Simulation summary

When LaPdSn (P-6m2) is calculated with DFT-r2SCAN, the volume is 25 Å³/atom.

When MgCd2S3 (Imm2) is calculated with DFT-r2SCAN, the mean Bader basin volume (Mg) is 6.4 Å³, the mean Bader basin volume (Cd) is 20.6 Å³ and the mean Bader basin volume (S) is 33.0 Å³.

We ran DFT-HSE06 on the Zr<sub>3</sub>TiO<sub>8</sub> (001) surface (I-42m) (outermost layer 2 O, subsurface ZrTi, from the bulk band edges) and found that its surface ionization energy is 8.7 eV.

When Y2Pd3AuSi4 (P-4m2) is calculated with DFT-r2SCAN, the permittivity at 633 nm (ε1) is -0.86 and the permittivity at 633 nm (ε2) is 13.